Calculated properties

r²SCAN with HSE06 band edges predicts that Mg on La's site in LaCuS2 in P21/c (in the growth that favours it most) has a ΔHf (EF = E_VBM + Eg/2) of 0.81 eV.
r²SCAN with HSE06 band edges predicts that H_{i} in Ag2MgGeS4 in I-4, #82 (under the most favorable growth conditions for the defect) has a ΔHf (EF = E_VBM + Eg/2) of 1.37 eV.
r²SCAN with HSE06 band edges predicts that Zr_{Y} in Gd2S3-type Y2O3 (Wyckoff 4c, x = 0.26, y = 0.25, z = 0.95, in the chemical potential limit that most favors the defect) (remark: further charges may be stable) has a ΔHf (EF = E_VBM + Eg/2) of -1.43 eV.
r²SCAN with HSE06 band edges gives C_{As} in Na3As in P6_3/mmc, #194 (under the most favorable growth conditions for the defect) a ΔHf (EF = E_VBM + Eg/2) of 3.47 eV.
r²SCAN+rVV10 with HSE06 band edges predicts that Al_{Cu} in CuCdAlTe3 in Cm, #8 (under the most favorable growth conditions for the defect) has a ΔHf (EF = E_VBM + Eg/2) of 1.74 eV.
r²SCAN with HSE06 band edges predicts that N on Se's site in ZnAl2Se4 in I-4 (in the growth that favours it most) has a ΔHf (EF = E_VBM + Eg/2) of 2.06 eV.
r²SCAN+rVV10 with HSE06 band edges predicts that Cl_{S} in β-GaS (under the most favorable growth conditions for the defect) has a ΔHf (EF = E_VBM + Eg/2) of 1.08 eV.
r²SCAN with HSE06 band edges gives Be_{Al} in B1 AlN (under the most favorable growth conditions for the defect) (remark: further charges may be stable) a ΔHf (EF = E_VBM + Eg/2) of 0.34 eV.
r²SCAN+rVV10 with HSE06 band edges predicts that F on Se's site in TlCuThSe3 in Cmcm (site 8f at 0 0.37 0.57, in the growth that favours it most) has a ΔHf (EF = E_VBM + Eg/2) of 1.27 eV.
r²SCAN with HSE06 band edges gives Hf_{i} in zircon-type HfSiO4 (under the most favorable growth conditions for the defect) a ΔHf (EF = E_VBM + Eg/2) of 5.66 eV.
r²SCAN with HSE06 band edges predicts that V_{O} in Cu2O3 in Fdd2, #43 (16b position, fractional coordinates 0.02, 0.33, 0.12, equilibrated with the material's decomposition products) (remark: further charges may be stable) has a ΔHf (EF = E_VBM + Eg/2) of -0.47 eV.
r²SCAN with HSE06 band edges predicts that V_{Cu} in bytízite (Cu3SbSe3) (Wyckoff 4c, x = 0.21, y = 0.25, z = 0.05, in the chemical potential limit that most favors the defect) has a ΔHf (EF = E_VBM + Eg/2) of -0.28 eV.
r²SCAN+rVV10 with HSE06 band edges gives H_{i} in K4Ru2OCl10 in I4/mmm, #139 (under the most favorable growth conditions for the defect) (remark: further charges may be stable) a ΔHf (EF = E_VBM + Eg/2) of 0.11 eV.
r²SCAN+rVV10 with HSE06 band edges gives As_{S} in NbS3 in P2_1/c, #14 (4e site at (0.13, 0.07, 0.92), most favorable growth conditions for the defect) a ΔHf (EF = E_VBM + Eg/2) of 0.81 eV.
r²SCAN with HSE06 band edges predicts that Mg_{Er} in Er3CuSnS7 in P6_3, #173 (under the most favorable growth conditions for the defect) (remark: further charges may be stable) has a ΔHf (EF = E_VBM + Eg/2) of 0.92 eV.
r²SCAN+rVV10 with HSE06 band edges gives Cr_{Sc} in BaCuScTe2Se in Cmcm, #63 (under the most favorable growth conditions for the defect) a ΔHf (EF = E_VBM + Eg/2) of 0.65 eV.
r²SCAN+rVV10 with HSE06 band edges predicts that H_{i} in CaAcAgTe3 in P2_1/m, #11 (under the most favorable growth conditions for the defect) (remark: further charges may be stable) has a ΔHf (EF = E_VBM + Eg/2) of 1.81 eV.
r²SCAN with HSE06 band edges gives V_{Cu} in monoclinic Cu2SiS3 (4a position (0, 0.09, 0), optimal growth conditions for forming this defect) a ΔHf (EF = E_VBM + Eg/2) of -0.01 eV.
r²SCAN with HSE06 band edges predicts that H_{i} in CdZn7Se8 in F-43m, #216 (under the most favorable growth conditions for the defect) has a ΔHf (EF = E_VBM + Eg/2) of 1.92 eV.
r²SCAN with HSE06 band edges predicts that C_{O} in celestine (SrSO4) (Wyckoff 4c, x = 0.41, y = 0.25, z = 0.91, in the chemical potential limit that most favors the defect) has a ΔHf (EF = E_VBM + Eg/2) of 5.09 eV.
r²SCAN with HSE06 band edges predicts that In on Ge's site in In2Ge2O7 in Fd-3m (in the growth that favours it most) (remark: further charges may be stable) has a ΔHf (EF = E_VBM + Eg/2) of 2.81 eV.
r²SCAN+rVV10 with HSE06 band edges predicts that In on Cd's site in MgHg2CdTe4 in I-42m (in the growth that favours it most) has a ΔHf (EF = E_VBM + Eg/2) of -0.08 eV.
r²SCAN+rVV10 with HSE06 band edges gives V_{Cl} in C8H14ClGaN6S2 in P-1, #2 (chemical potentials set by the host's decomposition products) a ΔHf (EF = E_VBM + Eg/2) of 0.93 eV.
r²SCAN with HSE06 band edges predicts that Si on Ga's site in Zn3InGaO6 in R3m (in the growth that favours it most) has a ΔHf (EF = E_VBM + Eg/2) of -0.30 eV.